First-principles data

r²SCAN+D4 predicts that rhombohedral Zr3N2S2 (R-3m) has a volume of the unit cell (hexagonal axes) of 335.4 Å³, a number of formula units Z of 3 and a volume per atom of 15.97 Å³.
r2SCAN meta-GGA predicts that orthorhombic MgCd2ZnTe4 (Amm2) has a volume of the unit cell of 530.1 Å³ and a number of atoms in the cell of 16.
HSEsol gives NbPtAg3Pd (Pm) a volume of the unit cell (Z = 1) of 95.75 Å³.
r²SCAN+rVV10 gives rhombohedral Y2Sb2Te3 (R-3m) a volume of the unit cell (hexagonal axes) of 696.3 Å³, a number of atoms in the cell of 21 and a volume per atom of 33.16 Å³.
r²SCAN+rVV10 gives hexagonal VMo2CrN4 (P-6m2) a volume of the unit cell of 72.26 Å³ and a number of atoms in the cell of 8.
r2SCAN meta-GGA gives Ba4Ag2Au (C2/m) a volume of the unit cell (14 atoms) of 585.9 Å³.
RPBE predicts that tetragonal Pb2ZrHfO6 (P4mm) has a volume of the unit cell of 151.6 Å³ and a number of formula units Z of 1.
r²SCAN+rVV10 predicts that monoclinic TlTaCl6 (C2/c) has a volume of the unit cell (Z = 4) of 826.2 Å³ and a volume per atom of 25.82 Å³.
r2SCAN meta-GGA predicts that orthorhombic In3AlN3As (Pmm2) has a volume of the unit cell (8 atoms) of 135.3 Å³.
DFT (PBEsol) gives orthorhombic RbLiGe2 (Imm2) a volume of the unit cell of 313.0 Å³ and a number of atoms in the cell of 8.
LAK predicts that trigonal PbCd2Te3 (P3m1) has a volume of the unit cell (6 atoms) of 248.2 Å³.
LAK gives UB2 (P6/mmm) a volume of the unit cell of 34.26 Å³ and a number of atoms in the cell of 3.
MS2 gives C15 ZrCr2 (Fd-3m) a volume of the unit cell (24 atoms) of 355.7 Å³ and a volume per atom of 14.82 Å³.
MACE-MPA-0 (machine-learned potential) predicts that orthorhombic Ru2In3Pb (Pmma) has a volume of the unit cell of 268.2 Å³ and a number of atoms in the cell of 12.
RPBE predicts that B2 YZn has a volume of the unit cell of 47.51 Å³ and a number of formula units Z of 1.
r2SCAN meta-GGA gives Pt5CuAg2 (I4/mmm) a volume of the unit cell of 244.8 Å³, a number of atoms in the cell of 16 and a volume per atom of 15.30 Å³.